| Crystal | Symmetry | System | Theory | Remark | Result |
|---|---|---|---|---|---|
| SrB2C2 | I4/mcm | - | DFT (r2SCAN) | - | electron Fröhlich coupling constant 0.498; electron polaron binding energy 34 meV; electron-polaron mass m$_{pol}$ 0.94 m_e; Fröhlich polaron coupling constant for holes 0.387; h⁺ polaron binding energy 27 meV; hole-polaron mass m$_{pol}$ 0.57 m_e |
| C$_{3}$H$_{8}$ON$_{2}$ | Fdd2, No. 43 | - | r2SCAN+rVV10 | - | zz component of the O electric-field-gradient tensor in its principal axis system -12.2 ×10²¹ V/m²; O-site field-gradient asymmetry parameter 0.87; O quadrupolar coupling constant C$_{Q}$ (absolute value) 7.57 MHz; highest zero-field quadrupole resonance frequency of the O nuclei 2.05 MHz; zz component of the N electric-field-gradient tensor in its principal axis system -9.32 ×10²¹ V/m²; N-site field-gradient asymmetry parameter 0.30 |
| ordered IrGe$_{0.25}$Si$_{0.75}$ | Pm, No. 6 | - | DFT (r2SCAN) | - | iridium 5d density of states at the Fermi energy per eV per iridium atom 0.57; germanium 4s density of states at the Fermi energy per eV per germanium atom 0.049; germanium 4p density of states at the Fermi energy per eV per germanium atom 0.26; silicon 3p density of states at the Fermi energy per eV per silicon atom 0.24 |
| Co3Si | Pm-3m | +0.75% biaxial strain in the (111) plane | DFT (PBEsol) | without LO-TO splitting | maximum zone-center phonon frequency (no LO-TO splitting) 347 cm-1 |